Calculated properties

* PtRhRuV (space group Pmmm, #47): DFT (PBEsol) wavenumber of the lowest-lying optical phonon at the Brillouin zone centre (negative if imaginary) 57.71 cm-1, average linear thermal expansion coefficient at 300 K 8.187 ppm/K, Grüneisen parameter at 300 K 2.521, Cp at 300 K 97.28 J/(mol K), third-law entropy at 298.15 K 125.76 J/(mol K)
* Au4InMg2Zn (space group R-3m, #166): DFT (r2SCAN) convex hull distance ΔE_hull 24 meV/atom, E_coh 3.04 eV/atom, Fermi-level density of states 0.27 per eV per atom, γ_band 5.04 mJ/(mol K²), density ρ 12.02 g cm⁻³, heat of formation with spin-orbit effects included -0.419 eV/atom
* K2AlF5·H2O (space group Cmcm, #63): DFT (r2SCAN) vibrational entropy at 50 K 29 J/(mol K), vibrational entropy at 100 K 81 J/(mol K), vibrational entropy at 200 K 177 J/(mol K), vibrational entropy at 298 K 252 J/(mol K), vibrational entropy at 600 K 407 J/(mol K), vibrational entropy at 1000 K 532 J/(mol K)
* ScSi2 (space group I4_1/amd, #141): DFT (r2SCAN) convex hull distance ΔE_hull 76 meV/atom, E_coh 4.96 eV/atom, Fermi-level density of states 0.40 per eV per atom, γ_band 2.85 mJ/(mol K²), density ρ 3.32 g cm⁻³
* B2Sc2Zn (space group Cmmm, #65): DFT (r2SCAN) convex hull distance ΔE_hull 90 meV/atom, E_coh 5.00 eV/atom, Fermi-level density of states 0.47 per eV per atom, γ_band 5.55 mJ/(mol K²), density ρ 4.38 g cm⁻³
* GeS8Si3 (space group P-4, #81): r²SCAN+rVV10, quasi-harmonic to first order, at constant pressure, with the electrons' part, if any r2SCAN isobaric heat capacity at 300 K 250 J/(mol K)
* YNiWO6 (space group Pna21): r²SCAN+U, harmonic r2SCAN+U top-to-bottom frequency ratio of the first phonon gap (1 if gapless) 1.03, zero-point energy (r2SCAN+U) 70.4 meV/atom, vibrational contribution to the entropy at T = 298 K from r2SCAN with a Hubbard U correction 157.5 J/(mol K)
* LaNi2Si2 (space group I4/mmm): PBEsol+DMFT Sommerfeld constant 8.560 mJ/(mol K²)
* non-crystalline Fe68Ni14Si2B16: DFT (r2SCAN) (remark: a learned potential made the glass) vibrational entropy at 300 K 3.10 k_B per atom, zero-point vibrational energy 46.5 meV/atom
* Cu4MnPd3 (space group Immm, #71): DFT (r2SCAN) convex hull distance ΔE_hull 16 meV/atom, E_coh 4.11 eV/atom, Fermi-level density of states 0.27 per eV per atom, γ_band 5.20 mJ/(mol K²), density ρ 9.87 g cm⁻³
* Ag2AlNi3 (space group C2/m, #12): PBEsol+DMFT Sommerfeld constant 11.304 mJ/(mol K²)
* D022 Al3Nb (space group I4/mmm, #139): DFT (PBEsol) third-law entropy at 298.15 K 88.84 J/(mol K)
* Ta6FeAl2 (space group P-62m): PBEsol+DMFT Sommerfeld constant 14.184 mJ/(mol K²)
* F12Li4RbZn3 (space group Im-3, #204): DFT (r2SCAN) convex hull distance ΔE_hull 71 meV/atom, E_coh 3.79 eV/atom, Fermi-level density of states 0.75 per eV per atom, γ_band 35.4 mJ/(mol K²), density ρ 4.17 g cm⁻³
* Co5Ru2 (space group C2/m, #12): PBEsol+DMFT Sommerfeld constant 45.976 mJ/(mol K²)
* Cu3O4Sn (space group I-42m, #121): r²SCAN+U convex hull distance ΔE_hull 272 meV/atom, Fermi-level density of states 0.19 per eV per atom, γ_band 3.60 mJ/(mol K²), density ρ 6.06 g cm⁻³, heat of formation with spin-orbit effects included -0.882 eV/atom
* Cu3NiF6 (space group P-1): r²SCAN+U convex hull distance ΔE_hull 183 meV/atom, Fermi-level density of states 0.23 per eV per atom, γ_band 5.4 mJ/(mol K²), density ρ 4.44 g cm⁻³
* BaMg2Se3 (space group Immm): r²SCAN+rVV10 Cv (T = 50 K) 56.4 J/(mol K), Cv (T = 100 K) 102.0 J/(mol K), Cv (T = 200 K) 133.2 J/(mol K), Cv (T = 298 K) 141.6 J/(mol K), Cv (T = 600 K) 147.6 J/(mol K), Cv (T = 1000 K) 148.8 J/(mol K)
* InTe2Zr (space group R3m, #160): r²SCAN+rVV10 convex hull distance ΔE_hull 72 meV/atom, E_coh 4.13 eV/atom, Fermi-level density of states 0.59 per eV per atom, γ_band 5.52 mJ/(mol K²), density ρ 6.57 g cm⁻³, heat of formation with spin-orbit effects included -0.716 eV/atom
* La3Si4Y3 (space group Amm2, #38): DFT (r2SCAN) convex hull distance ΔE_hull 94 meV/atom, E_coh 4.96 eV/atom, Fermi-level density of states 0.70 per eV per atom, γ_band 16.4 mJ/(mol K²), density ρ 5.15 g cm⁻³
* As3La2PdRh4 (space group P-4m2, #115): DFT (r2SCAN) convex hull distance ΔE_hull 62 meV/atom, E_coh 5.18 eV/atom, Fermi-level density of states 0.47 per eV per atom, γ_band 11.0 mJ/(mol K²), density ρ 9.13 g cm⁻³
* KO3 (space group I4/mcm, #140): DFT (r2SCAN) Cv (T = 50 K) 30.8 J/(mol K), Cv (T = 100 K) 56.8 J/(mol K), Cv (T = 200 K) 72.0 J/(mol K), Cv (T = 298 K) 79.6 J/(mol K), Cv (T = 600 K) 91.6 J/(mol K), Cv (T = 1000 K) 96.4 J/(mol K)
* AuBiCSc4 (space group Cmcm, #63): DFT (r2SCAN) convex hull distance ΔE_hull 45 meV/atom, E_coh 4.97 eV/atom, Fermi-level density of states 0.49 per eV per atom, γ_band 8.05 mJ/(mol K²), density ρ 6.91 g cm⁻³, heat of formation with spin-orbit effects included -0.766 eV/atom
* CdCu3F12K4 (space group Im-3m, #229): DFT (r2SCAN) convex hull distance ΔE_hull 32 meV/atom, E_coh 3.77 eV/atom, Fermi-level density of states 0.15 per eV per atom, γ_band 7.2 mJ/(mol K²), density ρ 4.13 g cm⁻³